{"formula": "hexagonal CCaF₂O₃Ra", "sg": "P6₃/mmc", "xc": "GGA-PBEsol", "cell volume V [Å³]": 221.3, "number of atoms in the cell": 16, "volume per atom [Å³]": 13.83}
{"formula": "hexagonal neptunium nitride", "sg": "P6₃mc", "xc": "r2SCAN meta-GGA", "cell volume V [Å³]": 76.45, "number of formula units Z": 2, "volume per atom [Å³]": 19.11}
{"formula": "TiNbSi4C6", "sg": "Pmm2", "xc": "r²SCAN-L", "cell volume V [Å³]": 137.2, "number of formula units Z": 1, "volume per atom [Å³]": 11.43}
{"formula": "BiOF", "sg": "P4/mmm", "xc": "GGA-PBE", "cell volume V (Z = 4) [Å³]": 195.4}
{"formula": "tetragonal Ba₂BiO₆Ta", "sg": "P4/mmm", "xc": "GGA-PBE", "cell volume V (Z = 1) [Å³]": 163.6}
{"formula": "orthorhombic CrFSe₃Zr", "sg": "Pnma", "xc": "r²SCAN+rVV10", "cell volume V (Z = 8) [Å³]": 998.4, "volume per atom [Å³]": 20.80}
{"formula": "monoclinic Li₅O₅Ta", "sg": "C2/m", "xc": "r2SCAN meta-GGA", "cell volume V [Å³]": 212.7, "number of formula units Z": 2, "volume per atom [Å³]": 9.670}
{"formula": "monoclinic LaNa₂Te₄Y", "sg": "P2/m", "xc": "DFT-LDA", "cell volume V (8 atoms) [Å³]": 245.8, "volume per atom [Å³]": 30.73}
{"formula": "EuCuSn2", "sg": "Cmcm", "xc": "r2SCAN meta-GGA", "cell volume V [Å³]": 390.7, "number of atoms in the cell": 16, "volume per atom [Å³]": 24.42}
{"formula": "tetragonal Ba₄O₁₂SnZr₃", "sg": "P4/mmm", "xc": "rigid-ion Morse (force field)", "cell volume V [Å³]": 292.1, "number of formula units Z": 1}
{"formula": "monoclinic SSnZn", "sg": "P2₁", "xc": "r²SCAN+rVV10", "cell volume V [Å³]": 1849, "number of atoms in the cell": 78}
{"formula": "tetragonal O₄SnTi", "sg": "I4₁md", "xc": "N12-SX", "cell volume V [Å³]": 269.5, "number of formula units Z": 4}
{"formula": "orthorhombic B₂FeMg₂Ru", "sg": "F222", "xc": "r2SCAN meta-GGA", "cell volume V [Å³]": 597.1, "number of formula units Z": 8, "volume per atom [Å³]": 12.44}
{"formula": "Fe3WO6", "sg": "R-3", "xc": "r²SCAN+U", "cell volume V (hexagonal axes) [Å³]": 686.4, "number of atoms in the cell": 60, "volume per atom [Å³]": 11.44}
{"formula": "Tl5Br3I2", "sg": "C2/m", "xc": "r2SCAN meta-GGA", "cell volume V [Å³]": 801.1, "number of formula units Z": 2, "volume per atom [Å³]": 40.05}
{"formula": "monoclinic Al₄Pt₃", "sg": "C2/m", "xc": "PET-OMat-S (machine-learned potential)", "remark": "doubtful", "cell volume V [Å³]": 220.5, "number of formula units Z": 2, "volume per atom [Å³]": 15.75}
{"formula": "monoclinic GeSi₂Ti₃Zn₆", "sg": "C2/m", "xc": "HSE12+SOC", "cell volume V (24 atoms) [Å³]": 344.7, "volume per atom [Å³]": 14.36}
{"formula": "orthorhombic PPd₇", "sg": "Aea2", "xc": "r2SCAN meta-GGA", "cell volume V (32 atoms) [Å³]": 476.8, "volume per atom [Å³]": 14.90}
{"formula": "tetragonal AlCuNi₆", "sg": "P4/mmm", "xc": "MACE-MPA-0 (machine-learned potential)", "cell volume V (Z = 1) [Å³]": 89.79}
{"formula": "tetragonal K₂Mn₆O₇", "sg": "P4₂/mnm", "xc": "PBE+U", "cell volume V [Å³]": 445.5, "number of atoms in the cell": 30}
{"formula": "orthorhombic O₅Si₂Sr", "sg": "Pmn2₁", "xc": "r2SCAN meta-GGA", "cell volume V (16 atoms) [Å³]": 222.2}
{"formula": "RbInTeSe", "sg": "Ima2", "xc": "r²SCAN+rVV10", "cell volume V (16 atoms) [Å³]": 529.6}
{"formula": "orthorhombic Pb₆S₂Se₃Te", "sg": "Amm2", "xc": "GGA-PBEsol", "cell volume V (24 atoms) [Å³]": 682.9}
{"formula": "monoclinic strontium peroxide", "sg": "C2/c", "xc": "GGA-PBEsol", "cell volume V (Z = 4) [Å³]": 176.9, "volume per atom [Å³]": 14.74}